DFT results

[r2SCAN+rVV10] Pd2IrSe6 in C2/m: ΔE_hull = 11 meV/atom, crystal binding energy relative to isolated atoms = 3.98 eV/atom, Fermi-level density of states = 0.24 per eV per atom, bare Sommerfeld coefficient = 5.04 mJ/(mol K²), theoretical density = 8.14 g/cc, formation energy with SOC = -0.342 eV/atom
[PBEsol+DMFT] Mo2TaV3C4 in P-3m1, #164: Sommerfeld coefficient γ = 14.82 mJ/(mol K²)
[r²SCAN] Mg3MnPd6 in P21/m, #11: ΔE_hull = 32 meV/atom, crystal binding energy relative to isolated atoms = 3.88 eV/atom, Fermi-level density of states = 0.28 per eV per atom, bare Sommerfeld coefficient = 6.7 mJ/(mol K²), theoretical density = 8.28 g/cc
[PBEsol+DMFT] Fe2Ge, (110) film, roughly 11 Å in thickness, outermost Fe sites occupied by Ru: Sommerfeld coefficient γ = 51.27 mJ/(mol K²)
[r²SCAN] CoRuAlSi in Pmmm, #47: ΔE_hull = 35 meV/atom, crystal binding energy relative to isolated atoms = 5.43 eV/atom, Fermi-level density of states = 0.22 per eV per atom, bare Sommerfeld coefficient = 2.12 mJ/(mol K²), theoretical density = 7.57 g/cc
[r²SCAN] Ag2AuSb in I4/mmm, #139: ΔE_hull = 102 meV/atom, crystal binding energy relative to isolated atoms = 2.88 eV/atom, Fermi-level density of states = 0.33 per eV per atom, bare Sommerfeld coefficient = 3.12 mJ/(mol K²), theoretical density = 11.43 g/cc, formation energy with SOC = 0.055 eV/atom
[PBEsol+DMFT] MoCo2 in Cmcm, #63, (001)-oriented surface, slab thickness = 6.1 Å: Sommerfeld coefficient γ = 17.904 mJ/(mol K²)
[r²SCAN] AlCr4S8 in F-43m: heat capacity at constant volume (50 K) = 51 J/(mol K), heat capacity at constant volume (100 K) = 140 J/(mol K), heat capacity at constant volume (200 K) = 248 J/(mol K), heat capacity at constant volume (298 K) = 285 J/(mol K), heat capacity at constant volume (600 K) = 313 J/(mol K), heat capacity at constant volume (1000 K) = 320 J/(mol K)